Simulation summary

Formula	Space group	Functional	Result
AgCd15Be8O24	P1	r2SCAN	cell volume V 577.4 Å³; number of atoms in the cell 48
K4Sc3GaO8	R-3m	r2SCAN	cell volume V (hexagonal axes) 637.4 Å³; number of formula units Z 3
NiAs-type platinum monobismuthide	-	PET-OMAD-S (machine-learned potential)	cell volume V 90.34 Å³; number of formula units Z 2
trigonal CGe9Si2	#156	r2SCAN	cell volume V 246.3 Å³; number of formula units Z 1
rhombohedral PaPrC2	#166	HSE06	cell volume V (hexagonal axes) 213.4 Å³; number of atoms in the cell 12
orthorhombic TaC2O6	#55	r²SCAN+rVV10	cell volume V (Z = 4) 585.0 Å³
cubic Al3BN4	#215	PBEsol+D3	cell volume V (8 atoms) 73.59 Å³
antifluorite Rb2O	Fm-3m	PBEsol	cell volume V (Z = 4) 300.9 Å³; volume per atom 25.08 Å³
cubic Li2NaAs	#225	r2SCAN	cell volume V (16 atoms) 263.8 Å³
orthorhombic iron disilicide	#69	PET-OMat-S (machine-learned potential)	cell volume V 298.8 Å³; number of formula units Z 8
orthorhombic ZrGe2SiO8	#47	PBE	cell volume V 123.7 Å³; number of formula units Z 1
orthorhombic Ti3CaO7	#62	HSE06	cell volume V (44 atoms) 602.4 Å³; volume per atom 13.69 Å³
hexagonal ordered Si0.5Ge0.5	#187	PBEsol	cell volume V (8 atoms) 170.3 Å³
Si5C3	P-43m	r²SCAN+rVV10	cell volume V 99.84 Å³; number of formula units Z 1; volume per atom 12.48 Å³
tetragonal ordered Mg0.2Cd0.8O	#87	HSE06	cell volume V 247.2 Å³; number of atoms in the cell 20
orthorhombic HfK4CS6	#44	PBEsol	cell volume V (24 atoms) 674.6 Å³; volume per atom 28.11 Å³
orthorhombic InLaOSe2	#39	HSE06	cell volume V 462.5 Å³; number of formula units Z 4; volume per atom 23.12 Å³
trigonal NbTaC	#156	PBEsol	cell volume V 41.10 Å³; number of formula units Z 1
orthorhombic Nb3N4	#63	r2SCAN	cell volume V 304.9 Å³; number of atoms in the cell 28; volume per atom 10.89 Å³
orthorhombic PaGeSe3	#26	r²SCAN+rVV10	cell volume V 285.8 Å³; number of formula units Z 2; volume per atom 28.58 Å³
CdAlBiTe	Pca21	r²SCANh	cell volume V (Z = 4) 532.3 Å³
orthorhombic Bi2Ca5O2	#74	r2SCAN	cell volume V (Z = 4) 895.7 Å³
cubic IrAlNb6	#200	PET-OMat-S (machine-learned potential)	cell volume V (Z = 1) 140.0 Å³
cubic OsNbAs	#216	PBEsol	cell volume V 211.5 Å³; number of formula units Z 4